Computed values

Task: estimate the optB88-vdW result for KH2N [P4_2/ncm].
Answer: conventional cell volume 197.8 Å³ and number of atoms in the cell 16

Q: What does r2SCAN+rVV10 give for C11H20N2O2 [Pc]?
A: The conventional cell volume is 590.1 Å³, the number of formula units Z is 2 and the volume per atom is 8.430 Å³.

Task: estimate the MACE-MPA-0 (machine-learned potential) result for Sr2IrGe [R3m].
Answer: conventional cell volume (hexagonal axes) 393.5 Å³ and number of atoms in the cell 12

Q: What does r²SCAN give for Ni4BeAs [P4/nmm]?
A: The conventional cell volume (12 atoms) is 124.6 Å³.

Task: estimate the r2SCAN+rVV10 result for ThCuPO [P4/nmm].
Answer: conventional cell volume 124.6 Å³ and number of atoms in the cell 8

Task: estimate the r2SCAN+rVV10 result for LaCoIrGe2 [I-4m2].
Answer: conventional cell volume (Z = 2) 177.5 Å³

Task: estimate the MS2 result for CsCl-type LaZn [Pm-3m].
Answer: conventional cell volume (2 atoms) 50.84 Å³

Task: estimate the MACE-MPA-0 (machine-learned potential) result for NaAg4Br5 [I4/mmm].
Answer: conventional cell volume (20 atoms) 509.7 Å³

Q: What does r²SCAN give for MgBe8P6 [R-3m]?
A: The conventional cell volume (hexagonal axes, 45 atoms) is 613.8 Å³ and the volume per atom is 13.64 Å³.

Q: What does WC give for VCoSi [F-43m]?
A: The conventional cell volume is 155.0 Å³ and the number of formula units Z is 4.

Task: estimate the r2SCAN+rVV10 result for KSnBrI2 [P2_1/m].
Answer: conventional cell volume (10 atoms) 364.6 Å³ and volume per atom 36.46 Å³

Task: estimate the r²SCAN result for NiAuSe2 [P6_3/mmc].
Answer: conventional cell volume (Z = 2) 163.5 Å³

Task: estimate the r²SCAN result for Zr4AuZn [P4/mmm].
Answer: conventional cell volume 124.3 Å³ and number of atoms in the cell 6

Q: What does HSE give for SnS2 [Fd-3m]?
A: The conventional cell volume (48 atoms) is 1132 Å³.

Task: estimate the GGA-PBEsol result for cubic CsCdCl3 [Pm-3m].
Answer: conventional cell volume 141.6 Å³, number of atoms in the cell 5 and volume per atom 28.32 Å³

Task: estimate the WC result for LiSc2BiO6 [R3].
Answer: conventional cell volume (hexagonal axes, 30 atoms) 365.9 Å³

Q: What does r²SCAN give for HgThN [P4/nmm]?
A: The conventional cell volume is 133.7 Å³ and the number of atoms in the cell is 6.

Q: What does PET-OMat-S (machine-learned potential) give for HfRuPtSi2 [I-4m2]?
A: The conventional cell volume is 156.5 Å³ and the number of formula units Z is 2.

Q: What does CHGNet 0.3.0 (machine-learned potential) give for Ti6O [P-31m]?
A: The conventional cell volume (7 atoms) is 108.7 Å³.

Q: What does optB88-vdW give for Al4Pb [I4/m]?
A: The conventional cell volume is 214.3 Å³ and the number of atoms in the cell is 10.

Task: estimate the r²SCAN result for In3AlAs4 [Pm].
Answer: conventional cell volume (8 atoms) 215.6 Å³ and volume per atom 26.95 Å³

Task: estimate the r²SCAN result for Ga2NP [P-4m2].
Answer: conventional cell volume 122.7 Å³, number of formula units Z 2 and volume per atom 15.34 Å³

Q: What does r²SCAN give for Zr3TiSb5 [P63/mcm]?
A: The conventional cell volume (18 atoms) is 407.5 Å³.

Task: estimate the r2SCAN+D3(BJ) result for In5GaSe6 [Cm].
Answer: conventional cell volume 687.0 Å³ and number of formula units Z 2

Task: estimate the GGA-PBEsol result for Fe2CoNiPd4P4 [I-42m].
Answer: conventional cell volume 294.2 Å³ and number of formula units Z 2

Q: What does r2SCAN+U+rVV10 give for Cu2SiO4 [P42/nnm]?
A: The conventional cell volume is 153.2 Å³, the number of formula units Z is 2 and the volume per atom is 10.94 Å³.

Q: What does vdW-DF-cx give for TiAs2SeS4 [C2]?
A: The conventional cell volume (Z = 2) is 347.7 Å³.

Task: estimate the r2SCAN+rVV10 result for Rb3LiTl4Br8 [C2/m].
Answer: conventional cell volume 1149 Å³ and number of formula units Z 2

Task: estimate the PET-OMat-S (machine-learned potential) result for Cu2CdSiS2Te2 [Fmm2].
Answer: conventional cell volume (Z = 4) 763.1 Å³

Task: estimate the r2SCAN+U result for Lu2TiO5 [I-4].
Answer: conventional cell volume 984.0 Å³, number of formula units Z 10 and volume per atom 12.30 Å³

Task: estimate the PET-MAD-S 1.6 (machine-learned potential) result for Ga2PAs [F-43m].
Answer: conventional cell volume 1376 Å³ and number of atoms in the cell 64

Q: What does WC give for BiCuHf2N4 [Cmcm]?
A: The conventional cell volume is 407.9 Å³ and the number of atoms in the cell is 32.